Computed values

Formula; Space group; Functional; Remark; Pugh's ductility index (B/G); Speed of sound (longitudinal) [km s⁻¹]; Shear wave velocity [km s⁻¹]; Average elastic wave velocity vm [km s⁻¹]; TD [K]; Lower limit of lattice thermal conductivity [W/m·K]
AlWFe2; #225; r²SCAN; metallic, and in good metals electrons carry most of the heat; 1.53; 5.77; 3.41; 3.78; 481; 1.3
LaIrGa2; P21/m; r²SCAN; metallic, and in good metals electrons carry most of the heat; 3.24; 3.56; 1.67; 1.88; 205; 0.52
Ca2CrReO6; P21/c; r2SCAN+U; -; 2.05; 7.12; 3.87; 4.32; 575; 1.7
IrNi4La2Ge3; #115; r²SCAN; metallic, and in good metals electrons carry most of the heat; 3.20; 4.40; 2.07; 2.33; 269; 0.72
C14H14N2NiO5S2; #2; r2SCAN+rVV10; -; 2.32; 3.62; 1.90; 2.12; 293; 0.89
rhabdophane-type CePO4; -; r2SCAN+U; -; 2.08; 6.36; 3.45; 3.85; 455; 1.2
AlNi5; #65; r²SCAN; metallic, and in good metals electrons carry most of the heat; 2.07; 6.42; 3.48; 3.88; 523; 1.5
SnZn5La6; #65; r²SCAN; metallic, and in good metals electrons carry most of the heat; 2.34; 3.44; 1.80; 2.01; 198; 0.43
SrRuGa2; R-3m; r²SCAN; metallic, and in good metals electrons carry most of the heat; 2.18; 4.40; 2.35; 2.62; 279; 0.65
Ni3MnNb2; #194; r²SCAN; metallic, and in good metals electrons carry most of the heat; 1.89; 6.19; 3.45; 3.84; 484; 1.3
In5AgZr4; #123; r²SCAN; metallic, and in good metals electrons carry most of the heat; 2.13; 4.41; 2.37; 2.65; 284; 0.66
Y4LaSe5; #12; r²SCAN; metallic, and in good metals electrons carry most of the heat; 2.29; 4.63; 2.43; 2.72; 278; 0.62